rhombohedral F6 Fr1 Os1 (space group R-3m, rhombohedral) by HSE06 -> calculated direct band gap 3.83 eV
PbSe(111)/MoSe2(0001) interface by r2SCAN+rVV10 with HSE06 band edges -> valence-band offset (film minus the substrate) 1.12 eV